Calculated properties

Pb2Zn3S3Se2 (R3m)
functional: PET-MAD-S 1.6 (machine-learned potential)
conventional cell volume (hexagonal axes): 774.7 Å³
number of formula units Z: 3

Nb3TiS8 (No. 164)
functional: GFN1-xTB (tight binding)
remark: doubtful: it relaxed to a cell whose proportions differ from the given one's by over 8%
conventional cell volume (Z = 1): 186.3 Å³